Calculated properties

Crystal	Symmetry	Functional	PDOS(EF) of scandium 3d orbitals per eV per atom of Sc	PDOS(EF) of zirconium 4d orbitals per eV per atom of Zr	PDOS(EF) of rhodium 4d orbitals per eV per atom of Rh
ScZr2Rh5	Pbam	DFT-r2SCAN	0.20	0.37	0.69